First-principles data

At the HSE06 level, KCoZrS3 (P21/m) shows a theoretical direct band gap of 1.16 eV.

At the r2SCAN+U level, NiRuTaO6 (Pmn21) shows a theoretical direct band gap of 0.80 eV.

At the r2SCAN+rVV10 level, Be₂RbCsAs₂ (Cm) shows a theoretical direct band gap of 1.92 eV.

At the HSE06 level, Mo₃CsO₉ (C2/m) shows a theoretical direct band gap of 1.18 eV.